Ca3Mn2W2O12 in P1 by r2SCAN+U -> B/G ratio 1.82, longitudinal sound velocity vL 6.53 km/s, transverse elastic wave velocity vt 3.68 km/s, mean sound speed 4.09 km/s, Debye temperature θD 534 K, minimum phonon thermal conductivity 1.5 W/mK
MgMnAu4Al2 in R-3m by DFT-r2SCAN (remark: metallic, and in good metals electrons carry most of the heat) -> B/G ratio 3.72, longitudinal sound velocity vL 3.79 km/s, transverse elastic wave velocity vt 1.69 km/s, mean sound speed 1.90 km/s, Debye temperature θD 223 K, minimum phonon thermal conductivity 0.62 W/mK
KIrF6 in R-3 by DFT-r2SCAN -> B/G ratio 2.01, longitudinal sound velocity vL 2.61 km/s, transverse elastic wave velocity vt 1.43 km/s, mean sound speed 1.59 km/s, Debye temperature θD 194 K, minimum phonon thermal conductivity 0.51 W/mK
AgGa5Te8 in C2 by r2SCAN+rVV10 -> B/G ratio 1.80, longitudinal sound velocity vL 3.29 km/s, transverse elastic wave velocity vt 1.86 km/s, mean sound speed 2.07 km/s, Debye temperature θD 197 K, minimum phonon thermal conductivity 0.40 W/mK